{"formula": "B1 CaTe", "xc": "r2SCAN+rVV10", "first-neighbor distance r(Ca–Te) [Å]": 3.17}